DFT results

r2SCAN with HSE06 band edges predicts that Mg on Sn's site in Mg2SnSiP4 (I-4) (in the growth that favours it most) (remark: further charges may be stable) has a formation energy in the -1 charge state with the Fermi level at the valence band maximum of 3.11 eV and a formation energy in the -2 charge state with the Fermi level at the valence band maximum of 4.03 eV.

r2SCAN+rVV10 gives KCaTmBr6 (P-31c) an effective mass of holes in the a–b plane of 15 m_0 and a mh* along c of 1.4 m_0.

r2SCAN predicts that Sr2AmTaO6 (P21/c) has an electron effective mass of 4.70 m_0.

HSE06 predicts that Fe4ZnGa3Al4 (Imm2) has an electronic density of states near the Fermi level (within about 0.4 eV) of 0.208 states/eV per atom.

HSE06 gives TiNbC2 (P-6m2) a computed electronic band gap of 0.0 eV.

HSE06 gives ZnBaAsH (#156) a volume of 21 Å³/atom.

PET-MAD-S 1.6 (machine-learned potential) predicts that V2Nb2Ti3N7 (#160) (+1.5% biaxial strain in the (0001) plane) has a strain energy of 4.458 meV/atom and a direction-averaged in-plane stress σip (positive for tension) of 5.066 GPa.

PBEsol predicts that ordered Fe2Sb0.75As0.25 (#107) has a net spin moment of 1.4 Bohr magnetons per atom.

r2SCAN+rVV10 shifted to the HSE06 gap gives Pt2KTe3 (#166) a computed blueshift of the absorption onset from the bandgap of 0.03 eV, a direct absorption onset at α = 10 μm⁻¹ of 1.62 eV, a linear absorption coefficient (direct transitions, 589 nm) of 33 per μm and a η_max of an ideal 0.5 μm thick solar cell (direct transitions only) of 26.3 %.

HSE06+D3 gives ordered In0.75Ga0.25Te0.25Se0.75 (#6) an alloy formation enthalpy from the R3m parent compounds In3GaSe4 and In3GaTe4 of 18.67 meV/atom.

r2SCAN gives HfSiO4 (P63mc) (on the lattice of TiSiO4) a frequency of the lowest Γ-point optical mode (negative values denote imaginary frequencies) of -216.3 1/cm.

HSEsol predicts that GaGd4SbS9 (#41) has a μ_spin(Gd) of 6.98 μ_B.

HSE06 predicts that Cs4RbAu5 (Cmcm) has a computed minimum direct energy gap of 0.39 eV and a computed band gap with SOC of 0.34 eV.

r2SCAN+rVV10 predicts that Fm-3m Al(100) on Pm-3n Nb3Sn(100), fit 3 has a W_sep of 3.76 J m⁻², a shortest film–substrate distance of 2.69 Å and a contact potential difference V_CPD of 0.722 eV.

HSE06 gives substitutional As on the S site in Ge2P2S6 (#7) (site 2a at 0.2 0.07 0.34) (remark: further charges may be stable) a trap level Et − Ev (2+/1+) of 0.25 eV, a trap depth Ec − Et (2+/1+) of 2.64 eV, a trap level Et − Ev (1+/1-) of 0.94 eV and a trap depth Ec − Et (1+/1-) of 1.95 eV.

r2SCAN with HSE06 band edges predicts that substitutional F on the O site in beta-TiBa2O4 (site 4e at 0.28 0.01 0.57, in the growth that favours it most) (remark: further charges may be stable) has a formation energy in the +1 charge state with the Fermi level at the valence band maximum of -3.25 eV, a formation energy in the 0 charge state with the Fermi level at the valence band maximum of 1.31 eV and a formation energy in the -1 charge state with the Fermi level at the valence band maximum of 6.43 eV.

r2SCAN gives delafossite RhCuO2 (#166) a mean onsite force constant of the copper atoms of 174 N/m, a mean onsite force constant of the rhodium atoms of 504 N/m and a mean onsite force constant of the oxygen atoms of 281 N/m.

r2SCAN gives IrSc2Y (#62) a spin contribution to the total magnetic moment with SOC of 0.13 μB per formula unit.

r2SCAN+rVV10 predicts that a neutral vacancy on the Mg sublattice in MgCu2SiTe4 (#121) (Mg-rich) has an energy of formation with atoms fixed at their unrelaxed positions of 2.68 eV and a ΔM_net of 0.0 μ_B.

r2SCAN predicts that MnFe2Sn3 (Cmmm) has a width of the hyperbolic region of 0.00 eV and an avg. Im ε_inter for λ from 800 to 2500 nm of 33.

r2SCAN+rVV10 predicts that Ta2N(0001) on trigonal La2O3(0001) has a shortest film–substrate distance of 2.09 Å.

r2SCAN predicts that Cu2PrSi2 (#139) has an average phonon frequency of the Pr atoms of 124 1/cm, an average phonon frequency of the Cu atoms of 146 1/cm and an average phonon frequency of the Si atoms of 296 1/cm.

r2SCAN+rVV10 gives a-B–H (56 at.% B and 44 at.% H, ρ = 1.771 g/cm³) (remark: a learned potential made the glass; the glass is under strong stress; this method failed its lab check; its conductivities tend to be low) an Allen-Feldman thermal conductivity at 300 K of 0.746 W m⁻¹ K⁻¹ and a thermal diffusivity (300 K) of 0.313 mm²/s.

r2SCAN predicts that Mn4N3 (#166) has a largest atomic magnetic moment of 3.29 μ_B, a magnetisation μ0M of 0.00 T, a spin polarization ratio at the Fermi energy (absolute value) of 0.00 % and an energetic preference for ferromagnetism over the lowest-lying alternative ordering of -200 meV per magnetic atom.